r2SCAN predicts that KRhHfS3 (space group P21/m) has a volume of the unit cell (Z = 2) of 268.7 Å³.